monoclinic Zn₃SSe₂ (space group #8) | HSE06 | calculated widest band gap in the vicinity of the Fermi level 2.531 eV | calculated highest occupied to lowest unoccupied eigenvalue gap 2.531 eV
Sc3GaO6 (space group R-3), Sn substituting for Ga (site 1 of 2), 1 in 4 | r2SCAN+rVV10 | calculated widest band gap in the vicinity of the Fermi level 4.992 eV | calculated highest occupied to lowest unoccupied eigenvalue gap 0.000 eV
rhombohedral NaNCO (space group #160), P_N, 1 in 8 | HSE03 | calculated widest band gap in the vicinity of the Fermi level 4.177 eV | calculated highest occupied to lowest unoccupied eigenvalue gap 4.177 eV
monoclinic CdZn₇S₆Se₂ (space group #8), As_S (site 1 of 6), 1 in 12 | r2SCAN+D4 (remark: doubtful) | calculated widest band gap in the vicinity of the Fermi level 1.542 eV